Computed values

C11H21AlO6 (space group P-1, No. 2) by r2SCAN+rVV10 → density of states effective mass for electrons 11 m0, NC (300 K) 8.6e+20 per cm³, ΔE to next CB 0.00 eV, valence-band hole effective mass 11 m0, mdh* 9.5 m0, hole effective density of states (Nv) at 300 K 7.4e+20 per cm³
NbFe4Rh (space group F-43m, No. 216) by r2SCAN → net spin moment 1.65 Bohr magnetons per atom
FeCo2Al4 (space group I4/mmm, No. 139) by r2SCAN → Curie transition temperature 700 K, mean-field transition temperature TMF 916 K, Weiss temperature θW -924 K, bandwidth of the spin-wave dispersion 748 meV
Ti3Nb3Au2 (space group R32, No. 155) by r2SCAN → C11 285 GPa, C12 113 GPa, C13 128 GPa, C33 263 GPa, C44 97.3 GPa, C14 20.4 GPa
Y5Cu2Au (space group I4/mcm) by r2SCAN → PDOS(EF) of yttrium 4d orbitals per eV per atom of Y 1.27, PDOS(EF) of copper 3d orbitals per eV per atom of Cu 0.12, PDOS(EF) of gold 5d orbitals per eV per atom of Au 0.079
Y2Ga3Sn3 (space group Pmmm, No. 47) by r2SCAN → ħω_p (intraband, unscreened) 5.90 eV, lowest unscreened intraband plasma energy over electric-field directions 4.88 eV, lowest volume plasmon energy Ep 13.94 eV, plasmonic quality factor −ε1/ε2 at 633 nm 0.60, solar absorptance of an opaque sample 26 %, visible transmittance T_vis at a film thickness of 10 nm 14 %
MnFeTe2 (space group P-4m2, No. 115) by r2SCAN+rVV10 → mean Bader charge on manganese atoms 0.81 e, mean Bader charge on iron atoms 0.56 e, mean Bader charge on tellurium atoms -0.68 e
PtS2 (0001) [P-3m1]/TaVO5 (010) [Pnma] stack by r2SCAN+rVV10 → work of interfacial separation 0.220 J m-2, minimum atom–atom distance between film and substrate 2.86 angstrom, interface dipole (ID) -0.385 eV